{"compound": "CdTa3", "space_group": "Cmmm, #65", "method": "PET-OMAD-S (machine-learned potential)", "lowest optical phonon at the zone centre (negative if imaginary) [cm⁻¹]": 42.33, "mean linear thermal expansion coefficient at 300 K [10⁻⁶/K]": 8.957, "mean Grüneisen parameter at 300 K": 1.810, "heat capacity at constant pressure at 300 K [J/(mol K)]": 98.28, "entropy at 298.15 K [J/(mol K)]": 163.60}
{"compound": "Mo6PtRh", "space_group": "Pm-3, #200", "method": "PET-OMAD-S (machine-learned potential)", "lowest optical phonon at the zone centre (negative if imaginary) [cm⁻¹]": 95.41, "mean linear thermal expansion coefficient at 300 K [10⁻⁶/K]": 7.584, "mean Grüneisen parameter at 300 K": 2.309, "heat capacity at constant pressure at 300 K [J/(mol K)]": 192.32, "entropy at 298.15 K [J/(mol K)]": 272.16}